First-principles data

* non-crystalline Ge41As13Te25S21 (at.%): r²SCAN with HSE06's shift (remark: a learned potential made the glass) refractive index (1550 nm) 3.962
* non-crystalline In10Si13As6S71 (at.%): r²SCAN with HSE06's shift (remark: a learned potential made the glass) refractive index (1550 nm) 2.123
* non-crystalline Ge9As18Te73 (at.%): r²SCAN with HSE06's shift (remark: a learned potential made the glass) refractive index (1550 nm) 4.477
* amorphous Ge28Se39S33: r²SCAN with HSE06's shift (remark: a learned potential made the glass) refractive index (1550 nm) 2.223
* non-crystalline In12Ge37Te51 (at.%): r²SCAN with HSE06's shift (remark: a learned potential made the glass) refractive index (1550 nm) 4.603